Crystal & Space group & Functional & Result \\
\hline
GaScIn$_{2}$N$_{4}$ & Cm & PBEsol & cell volume 183.4 Å³; number of formula units Z 2 \\
TaSbS5 & I4mm & SevenNet-l3i5 (machine-learned potential) & cell volume 547.4 Å³; number of atoms in the cell 14 \\
AgSbS$_{3}$ & Cmcm & mBEEF & cell volume (Z = 4) 459.2 Å³ \\
CsAg$_{2}$I$_{3}$ & Cmcm & r²SCAN+rVV10 & cell volume (Z = 4) 864.2 Å³ \\
ordered MgS$_{0.625}$Se$_{0.375}$ & P3m1 & PBEsol & cell volume (16 atoms) 381.7 Å³ \\
Zr$_{2}$RuRh & Amm2 & optPBE-vdW & cell volume 290.5 Å³; number of atoms in the cell 16 \\
Ag$_{3}$SeO$_{4}$F & P-43m & rSCAN & cell volume (9 atoms) 131.8 Å³ \\
C$_{22}$H$_{18}$N$_{2}$O$_{4}$ & P-1 & r²SCAN+rVV10 & cell volume (46 atoms) 427.8 Å³ \\
CaCo$_{2}$B$_{2}$ & I4/mmm & r2SCAN & cell volume (10 atoms) 123.5 Å³ \\
CoMoCu & P4/nmm & AM05 & cell volume (Z = 2) 74.19 Å³ \\
AuCd2InSe4 & I-42m & MS0 & cell volume 450.0 Å³; number of formula units Z 2 \\
Sn2GeRuS4 & Cc & r2SCAN & cell volume 702.7 Å³; number of atoms in the cell 32 \\